W3B2 (space group P4/mbm) by PBE -> crystal density 16.36 g/cm^3, signed distance to the hull of all other phases (positive above) 37 meV per atom, cohesion energy 7.81 eV/atom, DOS at EF 0.42 per eV per atom
anti-CdI2-type disilver monofluoride by HSE06 -> crystal density 8.47 g/cm^3, signed distance to the hull of all other phases (positive above) -30 meV per atom; vs experiment: density 8.64 g/cm³
LuY2B6 (space group R-3m) by PBEsol -> atomic volume 11.5 Å^3/atom
CaSiBr (space group P-3m1) by r²SCAN+rVV10 -> heat of formation -1.32 eV/atom
InNaS2 (space group R-3m) by optB88-vdW -> hole effective mass mh* harmonically averaged over directions 0.812 m_e
rutile magnesium difluoride (space group P42/mnm) by r²SCAN -> ratio of the largest to the smallest principal lattice thermal conductivity at 300 K calculated with r2SCAN 1.6, lattice thermal conductivity along the least conductive direction at 300 K (r2SCAN) 18.67 W/(m K), average relative linewidth ⟨Γ/ω⟩ at 300 K from the r2SCAN phonon Boltzmann equation 1.2 %, lattice contribution to the thermal conductivity at 300 K, maximized over direction (Boltzmann equation, r2SCAN functional) 29.60 W/(m K), r2SCAN BTE mean free path Λ50 at 50% thermal conductivity accumulation at 300 K 15.7 nm, isotope-pure κph at T = 300 K, averaged over directions (BTE, r2SCAN) 22.66 W/(m K)
AlInP2 (space group P-4m2) by GLLB-SC -> hole effective mass mh* harmonically averaged over directions 0.310 m_e
Rb2CsCl3 (space group I4/mmm) by r²SCAN+rVV10 -> net magnetic moment μ 0.00 μB/atom